Calculated properties

AgMg4Zn (Cmmm, orthorhombic) | LDA | unit-cell volume (Z = 2) 226.4 Å³ | volume per atom 18.87 Å³
TiMo6Al (Pm-3) | PBE | unit-cell volume (Z = 1) 125.3 Å³
Ba2SrSn3O9 (P4/mmm) | PW91 | unit-cell volume 219.6 Å³ | number of formula units Z 1
K2Pt2Ge (C2/c) | r²SCAN | unit-cell volume 487.4 Å³ | number of formula units Z 4
RbTcI6 (C2/m, monoclinic) | r2SCAN+rVV10 | unit-cell volume 666.4 Å³ | number of formula units Z 2
GeZn2PSb (P4mm, tetragonal) | PET-OMat-S (machine-learned potential) | unit-cell volume (Z = 1) 112.3 Å³
MoAu (Pm-3m, cubic) | PBEsol | unit-cell volume 32.63 Å³ | number of atoms in the cell 2
Cs2Ag3BH4 (P3m1, trigonal) | r2SCAN+rVV10 | unit-cell volume (Z = 1) 216.7 Å³
Ga2PAs (Cm, monoclinic) | PBEsol | unit-cell volume 512.1 Å³ | number of atoms in the cell 24
ScCuS2O8 (C2/m, monoclinic) | r²SCAN | unit-cell volume (24 atoms) 338.6 Å³
NaCdP (P63mc, hexagonal) | PET-MAD-S 1.6 (machine-learned potential) | unit-cell volume 151.6 Å³ | number of formula units Z 2
semi-Heusler CuMnSb | PBE (remark: not the ground state) | unit-cell volume (Z = 4) 225.6 Å³
Si(SO4)2 (P-3, trigonal) | optB86b-vdW | unit-cell volume 126.3 Å³ | number of atoms in the cell 11
TiPt6Pd (P4/mmm, tetragonal) | HSE06 | unit-cell volume 119.6 Å³ | number of atoms in the cell 8 | volume per atom 14.95 Å³
AlVBO4 (Pnma) | r2SCAN+U | unit-cell volume (28 atoms) 253.4 Å³ | volume per atom 9.050 Å³
W4Mo3 (R-3m, rhombohedral) | r2SCAN+rVV10 | unit-cell volume (hexagonal axes) 329.3 Å³ | number of formula units Z 3
NpSbSe (P4/nmm, tetragonal) | PBEsol | unit-cell volume (Z = 2) 142.2 Å³
Cu2InAlTe4 (I-42m, tetragonal) | PET-OMAD-S (machine-learned potential) | unit-cell volume 453.2 Å³ | number of formula units Z 2
barringerite (diiron phosphide) | r2SCANh | unit-cell volume 107.4 Å³ | number of formula units Z 3
BaLa2ZnO5 (I4/mcm, tetragonal) | r²SCAN | unit-cell volume (36 atoms) 552.6 Å³ | volume per atom 15.35 Å³
La2Ge2VN5 (P212121) | r²SCAN | unit-cell volume (Z = 4) 633.2 Å³ | volume per atom 15.83 Å³
Mg16Al12P (R3m, rhombohedral) | r²SCAN | unit-cell volume (hexagonal axes, 87 atoms) 1696 Å³
NaTaO2 (P63/mmc, hexagonal) | r²SCAN | unit-cell volume 86.64 Å³ | number of formula units Z 2
orthorhombic BeSiN2 (Pna21) | PBEsol | unit-cell volume (Z = 4) 133.4 Å³
Rb6O2ClBr (Cmmm, orthorhombic) | PBEsol | unit-cell volume (20 atoms) 625.5 Å³ | volume per atom 31.28 Å³
CdZn4S2Te3 (R3m, rhombohedral) | Stillinger-Weber (force field) | unit-cell volume (hexagonal axes) 776.7 Å³ | number of atoms in the cell 30
Ba8Bi5F (I-4, tetragonal) | r2SCAN+rVV10 | unit-cell volume 1151 Å³ | number of formula units Z 2
In2Ge2ScGaTe6 (C2, monoclinic) | PBEsol | unit-cell volume (24 atoms) 658.8 Å³
IrCu4Al5 (P4/mmm, tetragonal) | PBEsol | unit-cell volume 130.3 Å³ | number of formula units Z 1
WMoSe4 (C2/m, monoclinic) | LDA | unit-cell volume 475.8 Å³ | number of formula units Z 4 | volume per atom 19.82 Å³
Pd6PbTe (Fm-3m, cubic) | r²SCAN | unit-cell volume 539.2 Å³ | number of formula units Z 4
C4H10Cl4NbS2 (P21) | r2SCAN+rVV10 | unit-cell volume (42 atoms) 578.8 Å³